* Si3N in P6322, #182: DFT-r2SCAN crystal density 3.339 g/cm^3, ⟨dNN⟩ 2.133 Å, unit-cell edge length a 5.294 Å, unit-cell edge length c 4.027 Å, mean distance between the silicon site and the 2 closest atoms 2.133 Å
* CaSO4·2H2O in C2/c, #15: r2SCAN+rVV10 crystal density 2.39 g/cm^3, E_compound − E_competing phases 2 meV atom⁻¹, atomisation energy per atom 4.40 eV/atom [expt.: density 2.3 g/cm³ (selenite (gypsum), 290 K)]